With r2SCAN meta-GGA, we obtain for CuRuO3 (P2/m) a ΔHf of -0.96 eV atom⁻¹.

Calculations on Ag3MoBr6Cl2 (C2/m) with HSE06 hybrid DFT yield a largest magnitude of the magnetisation integrated over one Mo-centred atomic sphere of 1.62 μB, a largest magnitude of the magnetisation integrated over one Cl-centred atomic sphere of 0.14 μB and a largest magnitude of the magnetisation integrated over one Ag-centred atomic sphere of 0.13 μB.

With r2SCAN meta-GGA, we obtain for Ba2MgZn4In3 (P-4m2) an imaginary part of the dielectric constant due to interband transitions at 3 eV of 12 and an imaginary part of the dielectric constant due to interband transitions at 5 eV of 4.1.

Calculations on SrAl4S7 (Pmn2_1) with r2SCAN meta-GGA yield an electron effective mass mn* (density of states) of 0.77 m_0, an effective density of states at the conduction band edge at 300 K of 1.7e+19 cm⁻³, an E_CB2 − E_CB1 of 0.33 eV, a hole mass of 3.9 m_0, a valence band DOS mass of 6.8 m_0 and an effective density of states at the valence band edge at 300 K of 4.4e+20 cm⁻³.

Calculations on AgSb2F11 (I4/mcm) with r2SCAN shifted to the HSE06 gap yield a n(0) of 1.48, a high-frequency relative permittivity of 2.18, a refractive index n (λ = 589 nm) of 1.49, a birefringence Δn at long wavelengths of 0.003, a birefringence Δn at 589 nm of 0.002 and an Abbe number of 41.

With r2SCAN+SOC, we obtain for RbCuO (I4/mmm) (remark: The undoped crystal's own electrons and holes change the coefficient by 10 μV/K or more up to 10¹⁸ per cm³ at 900 K, and the second set's often at heavier doping and lower temperature too. Those values hang on the gap, and on giving electrons and holes the same relaxation time. r2SCAN usually makes a gap too narrow; The holes are so heavy that they may hop rather than move in bands, which the calculation assumes) a σ/τ at zero doping and T = 900 K of 0.0016 ×10¹⁸ per Ω m s.

With r2SCAN+rVV10, we obtain for K2BaSrBr6 (P21/c) a magnitude of e²qQ/h at the Ba site of 9.23 MHz, a highest-frequency Ba NQR line of 4.90 MHz, a main component Vzz of the EFG tensor at Sr of 1.01 ×10²¹ V/m², a (Vxx − Vyy)/Vzz at the Sr site of 0.92, a magnitude of e²qQ/h at the Sr site of 7.48 MHz and a highest-frequency Sr NQR line of 1.16 MHz.

Calculations on Ti6CP2 (P-62m) with r2SCAN meta-GGA yield a main component Vzz of the EFG tensor at C of -1.38 ×10²¹ V/m², a (Vxx − Vyy)/Vzz at the C site of 0.00, a main component Vzz of the EFG tensor at P of 0.16 ×10²¹ V/m² and a (Vxx − Vyy)/Vzz at the P site of 0.00.

Calculations on Sr2Zn2In (Cmmm) with r2SCAN meta-GGA yield an unscreened Drude plasma energy of 4.87 eV, a minimum unscreened plasma energy over polarizations of 2.89 eV, a lowest plasmon energy of 10.41 eV, a plasmonic figure of merit −ε′/ε″ at 633 nm of 0.79, a solar absorptance αs (opaque) of 32 % and a light transmittance τv of a 10 nm layer of 44 %.

Calculations on TiSn3S6Te2 (P3m1) (-4.5% uniaxial strain along [11-20], other dimensions held) with r2SCAN+D3(BJ) (remark: without LO-TO splitting) yield a highest Γ-point phonon frequency of 370 cm^-1.

Calculations on C18H22N4O8 (P-1) with r2SCAN+rVV10 shifted to the HSE06 gap yield a direct absorption edge (α = 1 μm⁻¹) of 2.98 eV, a calculated absorption edge offset above Eg of 0.21 eV, a direct absorption edge (α = 10 μm⁻¹) of 3.47 eV, an absorption coefficient at 589 nm from direct transitions of 0.00 per μm and a limiting efficiency of a 0.5-micrometre-thick solar cell based on the direct absorption spectrum of 4.4 %.

Calculations on hole-type charge carriers in ErP (Fm-3m) with HSE06 hybrid DFT yield an absolute Seebeck coefficient S(T = 600 K) at doping level N = 1e+18 cm⁻³ of -10 μV/K, an absolute Seebeck coefficient S(T = 600 K) at doping level N = 1e+19 cm⁻³ of -10 μV/K, an absolute Seebeck coefficient S(T = 600 K) at doping level N = 1e+20 cm⁻³ of -7 μV/K and an absolute Seebeck coefficient S(T = 600 K) at doping level N = 1e+21 cm⁻³ of 26 μV/K.